formula, space group, functional, result
NaAmSe2, "R-3m, rhombohedral", r²SCAN+rVV10, energy above the convex hull 0.0 meV per atom; cohesive energy E_c 4.00 eV atom⁻¹; DOS at the Fermi level 0.62 per eV per atom; unrenormalised electronic heat capacity coefficient 5.88 mJ/(mol K²); crystal density 6.72 g cm⁻³; SOC-corrected formation energy -1.741 eV atom⁻¹
Na2YIrO6, P21/c, r²SCAN, energy above the convex hull 48 meV per atom; cohesive energy E_c 4.87 eV atom⁻¹; DOS at the Fermi level 0.44 per eV per atom; unrenormalised electronic heat capacity coefficient 10.3 mJ/(mol K²); crystal density 5.60 g cm⁻³; SOC-corrected formation energy -1.837 eV atom⁻¹
MoGe, P213, PBEsol+DMFT, γ 3.934 mJ/(mol K²)
Ti2Te3, "P-1, triclinic", r²SCAN+rVV10, energy above the convex hull 4 meV per atom; cohesive energy E_c 4.33 eV atom⁻¹; DOS at the Fermi level 0.35 per eV per atom; unrenormalised electronic heat capacity coefficient 4.15 mJ/(mol K²); crystal density 6.24 g cm⁻³; SOC-corrected formation energy -0.859 eV atom⁻¹